Compound & Space group & Case & Theory & Remark & Result & lab value \\
\hline
Ga$_{2}$Pd & No. 225 & - & r2SCAN & - & compression modulus 111 GPa & - \\
Cu$_{4}$TiSc & No. 123 & (0 0 1) slab, terminated by Sc over Cu & r2SCAN & - & work function 3.64 eV & - \\
BeLiSb & No. 186 & - & r²SCAN + SOC & - & depth of the split-off band below the valence-band maximum 0.72 eV; spin-splitting energy ΔE (VB) 17 meV; linear-in-k valence-band spin-splitting parameter 0.40 eV Å; conduction-band spin splitting 0.00 meV; CB spin-splitting coefficient α 0.12 eV Å & - \\
Ga$_{3}$AgP$_{2}$Te$_{2}$ & No. 115 & - & r²SCAN+rVV10 & - & magnetic moment 0.00 μB per atom & - \\
Zn$_{2}$Ru$_{2}$Y$_{2}$C & No. 12 & - & r2SCAN & - & absorption cross section per unit volume of a small sphere in water from 400 to 700 nm 16 μm²/μm³; absorption cross section per unit volume of a small sphere in water from 700 to 1350 nm 6.0 μm²/μm³ & - \\
TlHgSbS3 & P21/m & - & r²SCAN+rVV10 & - & ΔH$_{f}$ -0.29 eV per atom & - \\
chalcopyrite SnMgP$_{2}$ & - & temperature: 300 & Boltzmann equation in PET-MAD, on a structure that the potential relaxed and DFT didn't & - & wave-like tunneling fraction of κ$_{L}$ at room temperature from the Boltzmann transport equation with a machine learning potential 0.84 %; τ$_{4ph}$⁻¹/τ$_{tot}$⁻¹ for heat-carrying phonons at room temperature (machine-learned potential, Boltzmann equation) 7.8 %; phonon mean free path at 50% cumulative lattice thermal conductivity at room temperature (BTE, machine-learning potential) 214.2 nm; κ$_{L}$ along a at room temperature (MLIP, BTE) 15.91 W/(m K); b-axis lattice thermal conductivity at room temperature (machine-learned interatomic potential, phonon BTE) 15.91 W/(m K); lattice thermal conductivity along the c axis at room temperature (BTE, MLIP) 17.03 W/(m K) & - \\
Sn$_{3}$AsTeSe & No. 11 & - & r²SCAN+rVV10 & - & imaginary dielectric function ε$_{2}$ (interband only) at 0.5 eV 35; imaginary dielectric function ε$_{2}$ (interband only) at 0.75 eV 18; imaginary dielectric function ε$_{2}$ (interband only) at 1 eV 14; imaginary dielectric function ε$_{2}$ (interband only) at 1.25 eV 16; imaginary dielectric function ε$_{2}$ (interband only) at 1.5 eV 25; imaginary dielectric function ε$_{2}$ (interband only) at 2 eV 33 & - \\
zinc-blende boron nitride (110) on orthorhombic V$_{2}$MoO$_{8}$(010) & - & - & r²SCAN+rVV10 with HSE06 band edges & - & valence band discontinuity ΔE$_{v}$ (positive if higher in BN) 0.99 eV; conduction band discontinuity ΔE$_{c}$ (positive if higher in BN) 4.84 eV & - \\
GaFeMn$_{6}$O$_{2}$ & No. 225 & - & rMS-RPBEl & doubtful: it includes the strain energy of another functional's geometry & ΔH$_{f}$ -0.29 eV per atom & - \\
Cm ScAl3N4(010) [wurtzite (11-20)] on R3m MoS2(0001) & - & - & r²SCAN+rVV10 & - & interfacial work of separation 0.439 J m⁻²; shortest interfacial contact distance 2.85 angstrom; interface dipole -0.278 eV & - \\
Ba4GeAs4 & P42/nmc & - & r²SCAN+rVV10 & - & theoretical minimum direct band gap 0.47 eV & - \\
SrRhBi2 & P4/nmm & - & r²SCAN+rVV10 & - & shortest Rh–Bi distance 2.71 angstrom; Bi–Bi nearest-neighbor distance 3.24 angstrom; shortest Sr–Bi distance 3.44 angstrom & - \\
Zn$_{3}$Mg$_{3}$S$_{2}$Se$_{4}$ & No. 8 & - & SevenNet-l3i5 (machine-learned potential) & - & average volume per atom 24.1 Å3/atom & - \\
lithium iron silicate & No. 31 & - & HSE06, on the structure from r²SCAN+U, of the electrons alone, at long wavelengths & - & refractive index n 1.707; birefringence Δn 0.040 & - \\
SnCu$_{2}$MgTe$_{4}$ & No. 121 & Ga$_\text{Sn}$ center, 1-in-4 replacement & HSE06 & - & substitution energy E$_{sub}$ 0.02 eV & - \\
InGa2AlSb4 & P-42m & - & PBEsol & doubtful: differences from other cells or methods may come from unequal k-meshes, smearings or other settings & elastic stiffness constant C$_{44}$ 32.64 GPa & - \\
TmNi4Cd & F-43m & (111) surface, ending in half a plane of Cd over Ni & r2SCAN & - & work function 4.04 eV & - \\
CuNi$_{3}$ & No. 65 & - & r2SCAN & - & perceptual lightness L* 84; redness (a*) 1; b* coordinate in CIELAB colour space 3; CIELAB chroma 4 & - \\
AlCd$_{2}$LiSe$_{4}$ & No. 82 & at 4 GPa & PBEsol & without LO-TO splitting & ω$_{max}$(Γ) 436 cm⁻¹ & - \\
nickel germanate & No. 227 & - & r2SCAN & - & compression modulus 210 GPa & bulk modulus 203 GPa \\
cubic gallium phosphide (111)B on 4H-CdBr$_{2}$(0001) [4H polytype] & - & - & r²SCAN+rVV10 with HSE06 band edges & - & valence band discontinuity ΔE$_{v}$ (positive if higher in GaP) 3.22 eV; conduction band discontinuity ΔE$_{c}$ (positive if higher in GaP) 1.55 eV & - \\
BaTiOF4 & Pbcm, #57 & - & r²SCAN shifted to the HSE06 gap & - & direct absorption onset at α = 1 μm⁻¹ 5.19 eV; theoretical absorption threshold measured from the band-gap energy 0.00 eV; direct absorption onset at α = 10 μm⁻¹ 5.19 eV; direct absorption coefficient at 589 nm 0.00 per μm; maximum theoretical PV efficiency for a 0.5-micrometer-thick absorber (direct absorption only) 0.0 % & - \\
PtRh$_{4}$Sr$_{2}$B$_{4}$ & No. 69 & - & r2SCAN & - & magnetic moment 0.00 μB per atom & - \\
2H-tungsten diselenide & No. 194 & Fe$_\text{W}$ center, under the most favorable growth conditions for the defect & r²SCAN+rVV10 with HSE06 band edges & - & formation energy at the VBM for charge state +2 1.75 eV; formation energy at the VBM for charge state +1 1.52 eV; formation energy at the VBM for charge state 0 1.84 eV; formation energy at the VBM for charge state -1 2.65 eV; formation energy at the VBM for charge state -2 3.84 eV; formation energy at the VBM for charge state -3 5.34 eV & - \\
Y2NiPt3Ge4 & P-4m2 & - & r2SCAN & - & Fermi-level density of states g(E$_{F}$) in the presence of SOC 0.58 per eV per atom & - \\
Sn$_{2}$Au$_{2}$PdSb$_{2}$ & No. 12 & - & r2SCAN & - & bare Drude plasma energy 5.97 eV; smallest eigenvalue of the unscreened plasma frequency tensor 4.80 eV; lowest plasmon energy ħω_pl 14.51 eV; localized surface plasmon resonance quality factor −ε$_{1}$/ε$_{2}$ at 633 nm 0.53; percentage of solar radiation absorbed by an opaque slab 28 %; visible light transmittance of a 10 nm film 17 % & - \\
ScCuCaTeS$_{2}$ & No. 63 & - & r2SCAN & - & theoretical minimum direct band gap with spin-orbit coupling 0.30 eV & - \\
Cs3LiTi7O16 & P1 & interstitial H & HSE06 & - & (+/0) defect level above the top of the valence band 3.82 eV; (+/0) defect level below the bottom of the conduction band 0.74 eV; (0/-) defect level above the top of the valence band 4.28 eV; (0/-) defect level below the bottom of the conduction band 0.28 eV & - \\
TiW2Mn & F-43m & - & r2SCAN & - & Fermi-level density of states g(E$_{F}$) in the presence of SOC 0.53 per eV per atom; cohesive energy with SOC 5.75 eV per atom & - \\
NpInK$_{2}$Cl$_{6}$ & No. 12 & - & r²SCAN+U & - & energy above the convex hull 74 meV per atom; ρ 3.11 g/cc & - \\
AgCs$_{3}$Se$_{2}$ & No. 167 & - & HSE06 & - & theoretical E$_{g}$ 2.78 eV & - \\